DFT results

Pd6Cu2Zn (space group Fmmm) / DFT (r2SCAN) / Re(ε) at 633 nm -10 / imaginary part of the dielectric constant at a wavelength of 633 nm 16
Ti2CoAl3 (space group P63/mmc) / DFT (r2SCAN) / Re(ε) at 633 nm 0.39 / imaginary part of the dielectric constant at a wavelength of 633 nm 24
MgRh2B (space group Pmma) / DFT (r2SCAN) / Re(ε) at 633 nm -2.0 / imaginary part of the dielectric constant at a wavelength of 633 nm 16
Mg10ZnIn6 (space group P-31m) / DFT (r2SCAN) / Re(ε) at 633 nm -30 / imaginary part of the dielectric constant at a wavelength of 633 nm 19
YAgIn2 (space group I4/mmm) / DFT (r2SCAN) / Re(ε) at 633 nm -6.3 / imaginary part of the dielectric constant at a wavelength of 633 nm 22
CoPtZn2 (space group Fm-3m) / DFT (r2SCAN) / Re(ε) at 633 nm -14 / imaginary part of the dielectric constant at a wavelength of 633 nm 17
Sn2BiSb2 (space group R-3m) / r2SCAN+rVV10 / Re(ε) at 633 nm -39 / imaginary part of the dielectric constant at a wavelength of 633 nm 13
L12 CoPt3 / DFT (r2SCAN) / Re(ε) at 633 nm -10 / imaginary part of the dielectric constant at a wavelength of 633 nm 32
LaIrAsO (space group P4/nmm) / DFT (r2SCAN) / Re(ε) at 633 nm 9.3 / imaginary part of the dielectric constant at a wavelength of 633 nm 4.8
LaMnFeC2 (space group I-4m2) / DFT (r2SCAN) / Re(ε) at 633 nm -1.6 / imaginary part of the dielectric constant at a wavelength of 633 nm 18
TlAgCd2F8 (space group Pmmm) / DFT (r2SCAN) / Re(ε) at 633 nm 2.9 / imaginary part of the dielectric constant at a wavelength of 633 nm 0.19
NiCr2S4 (space group Fd-3m) / DFT (r2SCAN) / Re(ε) at 633 nm 9.0 / imaginary part of the dielectric constant at a wavelength of 633 nm 5.5